Task: estimate the r²SCAN+rVV10 with HSE06 band edges result for interstitial Bi in orthorhombic Bi2Se3 (space group Pnma) (in the growth that favours it most).
Answer: defect formation energy of the +3 charge state for EF at the valence band edge -1.04 eV, defect formation energy of the +2 charge state for EF at the valence band edge 0.02 eV and defect formation energy of the +1 charge state for EF at the valence band edge 0.90 eV

Q: What does r²SCAN with HSE06 band edges give for substitutional F on the O site (F_O) in tetragonal SrHfO3 (space group I4/mcm, no. 140) (Wyckoff site 8h, x = 0.2, y = 0.7, z = 0, growth conditions giving the lowest defect formation energy) (remark: further charges may be stable; The perfect crystal gains by a distortion that a defect or a carrier set off in another calculation, so it is probably unstable at 0 K, and these numbers are for the undistorted form)?
A: The defect formation energy of the +1 charge state for EF at the valence band edge is -3.97 eV and the defect formation energy of the -1 charge state for EF at the valence band edge is 7.43 eV.